DFT (PBE) run on Al1 Cu2 Ga1 O4 (space group P-3m1, #164) finished: unit cell volume = 87.69 Å³, number of formula units Z = 1
r2SCAN meta-GGA run on Hg3 Mg1 S4 (space group P-43m, #215) finished: unit cell volume = 201.0 Å³, number of formula units Z = 1
SevenNet-l3i5 (machine-learned potential) run on Tl2CO (space group P3m1) finished: unit cell volume (4 atoms) = 75.56 Å³, volume per atom = 18.89 Å³
DFT (PBEsol) run on Cs3Tl2InO6 (space group C2/m) finished: unit cell volume = 420.0 Å³, number of formula units Z = 2, volume per atom = 17.50 Å³
PET-MAD-S 1.6+D3(BJ) (machine-learned potential) run on Al1 H3 (space group R-3c, #167) finished: unit cell volume (hexagonal axes) = 197.0 Å³, number of atoms in the cell = 24
DFT (PBEsol) run on luzonite-type Ga3InN4 finished: unit cell volume (8 atoms) = 98.56 Å³
r2SCAN meta-GGA run on rhombohedral LaFeO3 (space group R-3c, #167) finished: unit cell volume (hexagonal axes) = 366.5 Å³, number of formula units Z = 6
r2SCAN meta-GGA run on As1 Ca1 I1 Sr1 (space group R3m, #160) finished: unit cell volume (hexagonal axes) = 403.7 Å³, number of formula units Z = 3
MACE-MPA-0 (machine-learned potential) run on As2 B5 Bi2 Sb1 (space group R3m, #160) finished: unit cell volume (hexagonal axes) = 518.4 Å³, number of formula units Z = 3
r2SCAN+D3(BJ) run on F2 O6 P2 Se1 (space group P-3, #147) finished: unit cell volume = 141.4 Å³, number of atoms in the cell = 11
DFT (PBEsol) run on Si5C2Ge3 (space group I-4m2) finished: unit cell volume = 322.0 Å³, number of formula units Z = 2
PET-OMat-S (machine-learned potential) run on Ca2 Fe1 O6 Zr1 (space group Fm-3m, #225) finished: unit cell volume = 502.6 Å³, number of formula units Z = 4
r2SCAN meta-GGA run on Ge1 Hf1 S1 (space group I4/mmm, #139) finished: unit cell volume (Z = 4) = 209.0 Å³, volume per atom = 17.42 Å³
r2SCAN+rVV10 run on Nd1 Pr1 Te2 (space group P4/mmm, #123) finished: unit cell volume = 128.4 Å³, number of formula units Z = 1, volume per atom = 32.09 Å³
r2SCAN meta-GGA run on Pb1 S4 Sc2 (space group Cmcm, #63) finished: unit cell volume = 611.0 Å³, number of formula units Z = 4
HSE06 hybrid DFT run on Cu2 Ge1 Si1 Zn4 (space group P-6m2, #187) finished: unit cell volume = 121.4 Å³, number of atoms in the cell = 8